Calculated properties

| Crystal | Symmetry | Theory | Remark | Energy of mixing from MgY3O and MgIn3O in the Pm-3m structure [meV/atom] |
|---|---|---|---|---|
| MgY2InO | P4/mmm | DFT (PBEsol) | doubtful: the cell and its end members may not have kept one structure | -212.1 |